Simulation summary

With r2SCAN+rVV10, we obtain for Pt2Te2Se [R-3m] an ε2^inter(3 eV) of 12 and an ε2^inter(5 eV) of 7.0.
With r²SCAN, we obtain for LaMgAuSn intermetallic [F-43m] an ε2^inter(0.5 eV) of 140, an ε2^inter(0.75 eV) of 46, an ε2^inter(1 eV) of 44, an ε2^inter(1.25 eV) of 39, an ε2^inter(1.5 eV) of 20 and an ε2^inter(2 eV) of 21.
With r²SCAN, we obtain for CaAg3Zn2 intermetallic [Cmcm] an ε2^inter(3 eV) of 5.2 and an ε2^inter(5 eV) of 4.2.
Calculations on rhodium telluride (Rh3Te2) [Cmcm] with r²SCAN yield an ε2^inter(3 eV) of 13 and an ε2^inter(5 eV) of 7.6.
With r²SCAN, we obtain for Ba2Ir2Ga5 [P4/mmm] an ε2^inter(3 eV) of 13 and an ε2^inter(5 eV) of 7.3.
Calculations on Y2Cu2Zn intermetallic [P4/mbm] with r²SCAN yield an ε2^inter(0.5 eV) of 72, an ε2^inter(0.75 eV) of 46, an ε2^inter(1 eV) of 30, an ε2^inter(1.25 eV) of 23, an ε2^inter(1.5 eV) of 18 and an ε2^inter(2 eV) of 10.
With r²SCAN, we obtain for CoZn4 intermetallic [I4/m] an ε2^inter(0.5 eV) of 29, an ε2^inter(0.75 eV) of 33, an ε2^inter(1 eV) of 26, an ε2^inter(1.25 eV) of 30, an ε2^inter(1.5 eV) of 39 and an ε2^inter(2 eV) of 30.
Calculations on Cr4RhIr [F-43m] with r²SCAN yield an ε2^inter(0.5 eV) of 156, an ε2^inter(0.75 eV) of 135, an ε2^inter(1 eV) of 50, an ε2^inter(1.25 eV) of 37, an ε2^inter(1.5 eV) of 40 and an ε2^inter(2 eV) of 48.
With r²SCAN, we obtain for Sc4PdCuGa2 intermetallic [R-3m] an ε2^inter(3 eV) of 10 and an ε2^inter(5 eV) of 12.
Calculations on BaCa2Zn3 intermetallic [P4/mmm] with r²SCAN yield an ε2^inter(0.5 eV) of 78, an ε2^inter(0.75 eV) of 43, an ε2^inter(1 eV) of 23, an ε2^inter(1.25 eV) of 14, an ε2^inter(1.5 eV) of 12 and an ε2^inter(2 eV) of 9.2.
Calculations on BaNiIn4 intermetallic [Cmcm] with r²SCAN yield an ε2^inter(3 eV) of 11 and an ε2^inter(5 eV) of 5.3.
With r2SCAN+rVV10, we obtain for pyrite-type Ir3Te8 [R-3] an ε2^inter(0.5 eV) of 1.2, an ε2^inter(0.75 eV) of 4.0, an ε2^inter(1 eV) of 10, an ε2^inter(1.25 eV) of 11, an ε2^inter(1.5 eV) of 15 and an ε2^inter(2 eV) of 19.
With r²SCAN, we obtain for Zr2Au3Ga [Fmmm] an ε2^inter(3 eV) of 12 and an ε2^inter(5 eV) of 9.4.
Calculations on SrCuTe2Se4 [I-42m] with r2SCAN+rVV10 yield an ε2^inter(3 eV) of 5.1 and an ε2^inter(5 eV) of 7.5.
With r²SCAN, we obtain for protactinium beryllium silicide (Pa3Be2Si4) [C2/m] an ε2^inter(0.5 eV) of 95, an ε2^inter(0.75 eV) of 66, an ε2^inter(1 eV) of 31, an ε2^inter(1.25 eV) of 21, an ε2^inter(1.5 eV) of 16 and an ε2^inter(2 eV) of 13.
With r²SCAN, we obtain for YScPt2 intermetallic [P21/m] an ε2^inter(3 eV) of 7.9 and an ε2^inter(5 eV) of 12.
Calculations on BaPd4Ga6 [P-6m2] with r²SCAN yield an ε2^inter(0.5 eV) of 106, an ε2^inter(0.75 eV) of 80, an ε2^inter(1 eV) of 49, an ε2^inter(1.25 eV) of 29, an ε2^inter(1.5 eV) of 25 and an ε2^inter(2 eV) of 15.
Calculations on protactinium copper phosphide (PaCuP2) [I4/mmm] with r²SCAN yield an ε2^inter(3 eV) of 18 and an ε2^inter(5 eV) of 11.
With r²SCAN, we obtain for Rh4PtIn5 [P4/mmm] an ε2^inter(0.5 eV) of 70, an ε2^inter(0.75 eV) of 31, an ε2^inter(1 eV) of 18, an ε2^inter(1.25 eV) of 15, an ε2^inter(1.5 eV) of 13 and an ε2^inter(2 eV) of 12.
Calculations on zirconium silicide (Zr5Si3) [I4/mcm] with r²SCAN yield an ε2^inter(0.5 eV) of 106, an ε2^inter(0.75 eV) of 45, an ε2^inter(1 eV) of 26, an ε2^inter(1.25 eV) of 23, an ε2^inter(1.5 eV) of 17 and an ε2^inter(2 eV) of 18.
Calculations on PdAu2In2 intermetallic [R-3m] with r²SCAN yield an ε2^inter(0.5 eV) of 8.8, an ε2^inter(0.75 eV) of 8.1, an ε2^inter(1 eV) of 11, an ε2^inter(1.25 eV) of 15, an ε2^inter(1.5 eV) of 14 and an ε2^inter(2 eV) of 15.
With r²SCAN, we obtain for LaMg4Ru intermetallic [Pmma] an ε2^inter(0.5 eV) of 71, an ε2^inter(0.75 eV) of 49, an ε2^inter(1 eV) of 32, an ε2^inter(1.25 eV) of 26, an ε2^inter(1.5 eV) of 23 and an ε2^inter(2 eV) of 16.
Calculations on ScPdPtSn intermetallic [F-43m] with r²SCAN yield an ε2^inter(3 eV) of 9.7 and an ε2^inter(5 eV) of 14.
With r²SCAN, we obtain for Ta6CrGa2 intermetallic [P-62m] an ε2^inter(0.5 eV) of 64, an ε2^inter(0.75 eV) of 34, an ε2^inter(1 eV) of 33, an ε2^inter(1.25 eV) of 28, an ε2^inter(1.5 eV) of 27 and an ε2^inter(2 eV) of 24.